r2SCAN+rVV10 run on Pmc21 AlInN2(100) [wurtzite (11-20)] deposited on C2/c BiO2(100) finished: work of separation per unit area = 1.34 J/m2, shortest interfacial contact distance = 1.72 Å, interface dipole barrier = 1.70 eV
r2SCAN+rVV10 run on Fm-3m TaC(100) deposited on I4/mcm Ta2Ni(101) finished: work of separation per unit area = 3.99 J/m2, shortest interfacial contact distance = 2.00 Å, work function difference (TaC minus Ta2Ni) = -0.79 eV
r2SCAN+rVV10 run on Cc Cu2SnS3(010) deposited on R-3c LaAlO3(10-14) finished: work of separation per unit area = 1.35 J/m2, shortest interfacial contact distance = 2.13 Å, interface dipole barrier = 1.14 eV
r2SCAN+rVV10 run on P63/mcm Hf5Ge3(10-10) on P4/nmm SrTiN2(001) (remark: this method failed a lab check: work of separation) finished: work of separation per unit area = 2.04 J/m2
r2SCAN+rVV10 run on P63/mmc Ti(0001) deposited on Fm-3m K2O(111), coincidence cell 2 (remark: this method failed a lab check: work of separation) finished: work of separation per unit area = 0.440 J/m2
r2SCAN+rVV10 run on Pm-3m FeNi3(111) deposited on P63/mmc Mg(0001) finished: work of separation per unit area = 2.72 J/m2, shortest interfacial contact distance = 2.49 Å, work function difference (FeNi3 minus Mg) = 1.36 eV
r2SCAN+rVV10 run on P63/mmc MnBi(10-10) deposited on F-43m TiPtSn(110) (remark: this method failed a lab check: work of separation) finished: work of separation per unit area = 2.15 J/m2
r2SCAN+rVV10 run on CuAu(101)–WO3(001) (monoclinic tungsten trioxide type) interface (remark: this method failed a lab check: a work of adhesion's change between two substrates) finished: interface separation energy = 0.66 J/m2, work of adhesion (limited to the metal's work of cohesion) = 0.66 J/m2, contact angle θ = 122 °